Computed values

Nd3OsO7 (Cmcm) | DFT-r2SCAN (remark: 4f levels left out) | ΔE_hull 0.0 meV/atom | ρ_calc 7.91 g/cc | total magnetic moment without the 4f contribution 0.00 μB per formula unit | ΔHf (incl. SOC) -2.919 eV atom⁻¹
Na2MnHf2Te6 (C2/m) | DFT-HSE06 | theoretical electronic band gap 1.02 eV
SnOF2 (Pca21) | r2SCAN+rVV10 | zz component of the Sn electric-field-gradient tensor in its principal axis system -15.1 ×10²¹ V/m² | ηQ(Sn) 0.46 | zz component of the O electric-field-gradient tensor in its principal axis system -11.2 ×10²¹ V/m² | ηQ(O) 0.18 | absolute value of the nuclear quadrupole coupling constant of oxygen 6.92 MHz | highest nuclear quadrupole resonance frequency of oxygen 2.06 MHz
Sn(SO3)2 (P21/c) | DFT-r2SCAN | αe 2.93 | polaron binding energy for electrons 173 meV | polaron mass for electrons 1.6 m_e | Fröhlich coupling constant α for holes 5.11 | hole polaron binding energy 314 meV | polaron-renormalised hole mass 11 m_e
Ti4STe7 (P3m1) | BEEF-vdW | formation enthalpy -0.65 eV atom⁻¹
NbIr on top of c-BN(110) | r2SCAN with HSE06 band edges (remark: this method failed its lab check) | electron Schottky barrier 3.10 eV | hole Schottky barrier 2.68 eV
Tm3Ir3Ga8 (Immm) | DFT-r2SCAN | plasma frequency 2.98 eV | square root of the mean-square Fermi velocity 3.70 ×10⁵ m/s | product of resistivity and mean free path 22.7 ×10⁻¹⁶ Ω m² | minimum plasma energy ħω_p 2.24 eV | highest plasma frequency ωp in any direction 3.38 eV | resistivity–mean free path product along the best axis 17.6 ×10⁻¹⁶ Ω m²
Ba2Ag5CmS6 (C2/m) | r2SCAN shifted to the HSE06 gap | n∞ 2.52 | high-frequency relative permittivity 6.36 | refractive index at 589 nm 2.72 | long-wavelength refractive-index anisotropy 0.088 | birefringence at a wavelength of 589 nm 0.098 | direct absorption edge (α = 1 μm⁻¹) 2.52 eV